Simulation summary

## lanthanum tantalum oxide La$_{3}$TaO$_{7}$ (P$\bar{1}$, triclinic)
DFT-r2SCAN results
bandgap (r2SCAN, SOC not included): 4.11 eV
experiment: La3TaO7 (orthorhombic weberite, Cmcm): band gap = 4.6 eV